Calculated properties

Task: estimate the r²SCAN+D3 result for gallium-silicon-tellurium-selenium glass (5 at.% Ga, 14 at.% Si, 72.1 at.% Te and 8.9 at.% Se) (remark: a learned potential made the glass).
Answer: per-atom formation energy -0.031 eV/atom

Q: What does DFT-PBEsol give for NaIrS2 (P63/mmc, hexagonal)?
A: The lowest optical-branch frequency at the BZ center (negative for an imaginary mode) is 22.19 cm-1.

Q: What does r²SCAN with HSE06's shift give for amorphous Ga62Al38 oxide (remark: a learned potential made the glass)?
A: The refractive index at 633 nm is 1.812.

Task: estimate the r²SCAN+rVV10 result for Zr2Ir (I4/mcm, tetragonal).
Answer: net spin moment 0.0 Bohr magnetons per atom

Q: What does DFT-r2SCAN give for La3Mg2In4 (C2/m, monoclinic)?
A: The 5d orbital population per La atom (occupied states) is 2.3, the centroid of the occupied La 5d PDOS (EF = 0) is -1.54 eV, the 4f orbital population per La atom (occupied states) is 0.1, the centroid of the occupied La 4f PDOS (EF = 0) is -0.99 eV, the 5s orbital population per In atom (occupied states) is 1.2 and the centroid of the occupied In 5s PDOS (EF = 0) is -5.51 eV.

Q: What does DFT-PBEsol give for NbWTiC3 (Amm2, orthorhombic) (remark: doubtful)?
A: The EPC constant λ is 1.218 and the electronic mean free path ℓ at room temperature is 1.409 nm.

Q: What does DFT-r2SCAN give for Ca4(CN2)N2 (Pnma)?
A: The maximum polar-mode LO frequency ωLO is 2087 cm-1.

Task: estimate the DFT-r2SCAN result for Ti2Mn3Ga (P63/mmc, hexagonal).
Answer: largest local spin moment inside an integration sphere 2.94 μ_B

Q: What does rVV10 give for HfSnO (P3m1, trigonal)?
A: The heat of formation is -1.6 eV/atom.

Task: estimate the r²SCAN + SOC result for LiY3SiS7 (P63, hexagonal).
Answer: valence-band spin-splitting energy 40 meV and spin-splitting energy ΔE (CB) 0.00 meV

Task: estimate the PBE0 result for BaLu2O4 (Pnma, orthorhombic).
Answer: heat of formation -3.4 eV/atom

Q: What does DFT-r2SCAN give for Ag3InS3 (P21/c, monoclinic)?
A: The dNN(In–S) is 2.42 Å and the dNN(Ag–S) is 2.45 Å.

Task: estimate the DFT-r2SCAN result for Sr5Si3 on a Si(100) substrate, with B segregated at the interface.
Answer: interface energy per unit area 0.26 J m⁻²

Q: What does PET-OMAD-S (machine-learned potential) give for Au2ZnSiTe4 (I-4, tetragonal)?
A: The atomic volume is 29 Å³ per atom.

Task: estimate the DFT-HSE06 result for Au2InSb (R-3m, rhombohedral).
Answer: calculated Eg^SOC 0.00 eV

Task: estimate the r²SCAN with HSE06 band edges result for Mn in an interstitial position in β-Si3N4.
Answer: FWHM at room temperature of the luminescence from electron capture by a centre of charge +2 0.54 eV

Task: estimate the DFT-r2SCAN result for a neutral Ti-site vacancy in Ag2Cr2TiSe6 (P-31m, trigonal) (at the Ti-rich extreme).
Answer: ΔEf without atomic relaxation 5.55 eV and ΔM_tot 2.1 μ_B

Task: estimate the DFT-r2SCAN result for Ca9Fe2N8 (C2/m).
Answer: number of electrons outside the atoms per formula unit 0.52

Q: What does HSE06+BSE give for KInCl4 (I41/a, tetragonal)?
A: The binding energy Eb of the lowest-energy direct exciton is 1.533 eV, the E_opt (first bright exciton) is 3.493 eV and the n_BSE(589 nm) is 1.779.

Task: estimate the DFT-r2SCAN result for VRu2P (Cmcm).
Answer: average partial charge on vanadium by Bader partitioning 1.19 e, average partial charge on ruthenium by Bader partitioning -0.40 e and average partial charge on phosphorus by Bader partitioning -0.39 e

Q: What does r²SCAN+D3(BJ) give for Ca4Cl3FAt4 (I-42m)?
A: The heat of formation is -2.4 eV/atom.

Q: What does DFT-r2SCAN give for tin-119 Mössbauer spectra of Pr2Zn5Sn (Cmcm, orthorhombic)?
A: The isomer shift (IS) at the Sn site relative to CaSnO3 or SnO2 is 1.77 mm/s, the Sn Mössbauer ΔEQ is 0.50 mm/s, the tin electric field gradient (Vzz) is -5.96 ×10²¹ V/m² and the quadrupole asymmetry parameter for tin is 0.35.

Task: estimate the r²SCAN+rVV10 result for BaZrO3(100) with a Ni3P(110) overlayer.
Answer: shortest distance across the interface 2.03 Å and dipole potential step across the interface 1.66 eV

Task: estimate the r²SCAN+U result for TiSiO4 (I41/amd, tetragonal).
Answer: modulus of elasticity in shear 108 GPa and Young modulus 284 GPa